First-principles data

Pmmn Cu3Al(100) on I41/amd YPO4(110)
functional: r²SCAN+rVV10
closest atomic contact across the interface: 1.93 Å
interfacial dipole shift: 0.80 eV